Simulation summary

r²SCAN with HSE06 band edges run on pseudowollastonite-type barium germanate (space group #15), Sb_Ge, at (0.12, 0.46, 0.25), Wyckoff 8f finished: unpaired electrons (charge +1) = 0.00, unpaired electrons (charge 0) = 1, unpaired electrons (charge -1) = 0.00